MnPt2 (Cmcm) | r2SCAN | first-neighbor distance r(Mn–Pt): 2.67 Å | distance between nearest platinum atoms: 2.73 Å
KNaTiO3 (C2/c) | r2SCAN | first-neighbor distance r(Ti–O): 1.76 Å | first-neighbor distance r(Na–O): 2.28 Å | first-neighbor distance r(K–O): 2.78 Å